{"compound": "Ir4ZnGa2Ge3", "space_group": "P21212", "method": "r²SCAN", "total magnetic moment per atom [μ_B/atom]": 0.0}
{"compound": "ordered In0.25Ga0.75P0.5Sb0.5", "space_group": "P-4m2", "system": "ε_biax = -2% in the (001) plane", "method": "PBEsol", "remark": "without LO-TO splitting", "highest Γ-point phonon frequency [cm^-1]": 331}